{"compound": "Sc3BiTe2", "space_group": "Immm, orthorhombic", "method": "r2SCAN+rVV10", "second-order elastic constant C44 [GPa]": 22.6, "second-order elastic constant C55 [GPa]": 71.4, "second-order elastic constant C66 [GPa]": 22.4}
{"compound": "praseodymium tetraboride", "space_group": "P4/mbm, tetragonal", "method": "r²SCAN", "second-order elastic constant C11 [GPa]": 424, "second-order elastic constant C12 [GPa]": 64.1, "second-order elastic constant C13 [GPa]": 49.6, "second-order elastic constant C33 [GPa]": 427, "second-order elastic constant C44 [GPa]": 142, "second-order elastic constant C66 [GPa]": 152}
{"compound": "MgCd2S3", "space_group": "Cmc21", "method": "r²SCAN", "second-order elastic constant C44 [GPa]": 16.1, "second-order elastic constant C55 [GPa]": 16.0, "second-order elastic constant C66 [GPa]": 17.5}
{"compound": "BaBiAlS4", "space_group": "P21/m", "method": "r2SCAN+rVV10", "remark": "elastically unstable", "second-order elastic constant C11 [GPa]": 53.6, "second-order elastic constant C12 [GPa]": 8.4, "second-order elastic constant C13 [GPa]": 22.2, "second-order elastic constant C22 [GPa]": 66.7, "second-order elastic constant C23 [GPa]": 13.4, "second-order elastic constant C33 [GPa]": 83.2}
{"compound": "CaYMg14", "space_group": "P-6m2", "method": "r²SCAN", "second-order elastic constant C11 [GPa]": 47.5, "second-order elastic constant C12 [GPa]": 44.3, "second-order elastic constant C13 [GPa]": 17.1, "second-order elastic constant C33 [GPa]": 80.1, "second-order elastic constant C44 [GPa]": 19.9}
{"compound": "In7Sc3", "space_group": "C2/m, monoclinic", "method": "r²SCAN", "second-order elastic constant C46 [GPa]": -3.8}
{"compound": "Ir2Fe", "space_group": "Cm, monoclinic", "method": "r²SCAN", "second-order elastic constant C46 [GPa]": 30.8}
{"compound": "TaTiSi", "space_group": "P-62m, hexagonal", "method": "r²SCAN", "second-order elastic constant C11 [GPa]": 325, "second-order elastic constant C12 [GPa]": 117, "second-order elastic constant C13 [GPa]": 137, "second-order elastic constant C33 [GPa]": 280, "second-order elastic constant C44 [GPa]": 123}
{"compound": "CaScAlSiO6", "space_group": "C2", "method": "r²SCAN", "second-order elastic constant C46 [GPa]": 4.4}
{"compound": "Rh6BaGe3Si", "space_group": "P-6m2, hexagonal", "method": "r²SCAN", "second-order elastic constant C11 [GPa]": 271, "second-order elastic constant C12 [GPa]": 109, "second-order elastic constant C13 [GPa]": 139, "second-order elastic constant C33 [GPa]": 255, "second-order elastic constant C44 [GPa]": 94.3}
{"compound": "IrRu2Ti3", "space_group": "P4/mmm, tetragonal", "method": "r²SCAN", "second-order elastic constant C11 [GPa]": 326, "second-order elastic constant C12 [GPa]": 212, "second-order elastic constant C13 [GPa]": 153, "second-order elastic constant C33 [GPa]": 417, "second-order elastic constant C44 [GPa]": 95.7, "second-order elastic constant C66 [GPa]": 98.0}
{"compound": "NiBi2GeO6", "space_group": "R3, rhombohedral", "method": "r2SCAN+U", "second-order elastic constant C15 [GPa]": 6.1}
{"compound": "Cu2IrNi", "space_group": "C2/m, monoclinic", "method": "r²SCAN", "second-order elastic constant C46 [GPa]": 19.4}
{"compound": "AlInPt2Mg4", "space_group": "P-6m2, hexagonal", "method": "r²SCAN", "second-order elastic constant C11 [GPa]": 174, "second-order elastic constant C12 [GPa]": 95.5, "second-order elastic constant C13 [GPa]": 47.3, "second-order elastic constant C33 [GPa]": 135, "second-order elastic constant C44 [GPa]": 42.5}
{"compound": "Mg2ScSbO6", "space_group": "R3", "method": "r²SCAN", "second-order elastic constant C15 [GPa]": -6.2}
{"compound": "CrWAsO", "space_group": "P4/nmm, tetragonal", "method": "r²SCAN", "second-order elastic constant C11 [GPa]": 232, "second-order elastic constant C12 [GPa]": 148, "second-order elastic constant C13 [GPa]": 63.5, "second-order elastic constant C33 [GPa]": 132, "second-order elastic constant C44 [GPa]": 19.3, "second-order elastic constant C66 [GPa]": 97.1}
{"compound": "LaSb3Te6", "space_group": "P2_1/m, monoclinic", "method": "r2SCAN+rVV10", "second-order elastic constant C11 [GPa]": 57.0, "second-order elastic constant C12 [GPa]": 20.5, "second-order elastic constant C13 [GPa]": 16.6, "second-order elastic constant C22 [GPa]": 64.8, "second-order elastic constant C23 [GPa]": 15.3, "second-order elastic constant C33 [GPa]": 39.8}
{"compound": "Mn2Hf", "space_group": "R-3m, rhombohedral", "method": "r²SCAN", "second-order elastic constant C11 [GPa]": 204, "second-order elastic constant C12 [GPa]": -7.2, "second-order elastic constant C13 [GPa]": 6.0, "second-order elastic constant C33 [GPa]": 196, "second-order elastic constant C44 [GPa]": 83.4, "second-order elastic constant C14 [GPa]": 5.7}
{"compound": "LaCaBaSbO6", "space_group": "P-1, triclinic", "method": "r²SCAN", "second-order elastic constant C44 [GPa]": 44.2, "second-order elastic constant C55 [GPa]": 39.2, "second-order elastic constant C66 [GPa]": 73.1, "second-order elastic constant C14 [GPa]": 10.7, "second-order elastic constant C15 [GPa]": -9.3, "second-order elastic constant C16 [GPa]": 15.5}
{"compound": "Zn4Cu2Pt3", "space_group": "C2/m, monoclinic", "method": "r²SCAN", "second-order elastic constant C46 [GPa]": -0.6}
{"compound": "Ni2CaO4", "space_group": "C2/c, monoclinic", "method": "r2SCAN+U", "second-order elastic constant C44 [GPa]": 61.2, "second-order elastic constant C55 [GPa]": 59.3, "second-order elastic constant C66 [GPa]": 76.5, "second-order elastic constant C15 [GPa]": 8.2, "second-order elastic constant C25 [GPa]": 10.1, "second-order elastic constant C35 [GPa]": -9.5}
{"compound": "Mg2MnRh5B2", "space_group": "P4/mbm", "method": "r²SCAN", "second-order elastic constant C11 [GPa]": 269, "second-order elastic constant C12 [GPa]": 141, "second-order elastic constant C13 [GPa]": 111, "second-order elastic constant C33 [GPa]": 370, "second-order elastic constant C44 [GPa]": 92.3, "second-order elastic constant C66 [GPa]": 83.1}
{"compound": "La2Mg4IrAg", "space_group": "Amm2", "method": "r²SCAN", "second-order elastic constant C44 [GPa]": 17.0, "second-order elastic constant C55 [GPa]": 30.9, "second-order elastic constant C66 [GPa]": 47.5}
{"compound": "Zn6Y2Ba", "space_group": "P6/mmm, hexagonal", "method": "r²SCAN", "second-order elastic constant C11 [GPa]": 109, "second-order elastic constant C12 [GPa]": 41.7, "second-order elastic constant C13 [GPa]": 37.6, "second-order elastic constant C33 [GPa]": 62.7, "second-order elastic constant C44 [GPa]": 23.6}